Compound & Symmetry & Method & Largest sphere-integrated spin magnetisation [μB] \\
\hline
SnCoSr$_2$O$_6$ & P4/mmm, no. 123 & r²SCAN+U & 2.48 \\
OsK$_2$Cs$_2$O$_4$ & C2/m, no. 12 & r2SCAN & 0.81 \\